DFT results

| formula | space group | method | result | measured |
|---|---|---|---|---|
| NiSn₂F₆ | P3̄ | r2SCAN+U+rVV10 | E_above_hull 95 meV per atom; calculated density 5.44 g cm⁻³; formation energy with SOC -2.279 eV/atom | - |
| TiP₂O₇ | P2₁/c | r²SCAN | E_above_hull 0.0 meV per atom; cohesion energy 5.82 eV/atom; calculated density 2.76 g cm⁻³ | TiP2O7 (cubic, Pa-3): density = 3.106 g/cm³ (x-ray data) |